DFT results

MoP in P6₃/mmc, #194 by PBEsol → entropy at 298.15 K 45.56 J/(mol K)
hexagonal K₃Sb by PBEsol → entropy at 298.15 K 204.04 J/(mol K)
ZrAl₂Si in I4/mmm, #139 by PBEsol → entropy at 298.15 K 101.68 J/(mol K)
Ti2TaBi in P4/mmm by r2SCAN → entropy at 298.15 K 137.96 J/(mol K)
RhPt2 in P-3m1 by PBEsol → entropy at 298.15 K 113.40 J/(mol K)
Ti₂N₂S in P3̄m1, #164 by PBEsol → entropy at 298.15 K 88.30 J/(mol K)
Sc2AlN3 in P-3m1 by PET-OMAD-S (machine-learned potential) → entropy at 298.15 K 85.44 J/(mol K)
NbNi₂ in I4/mmm, #139 by PBEsol → entropy at 298.15 K 95.91 J/(mol K)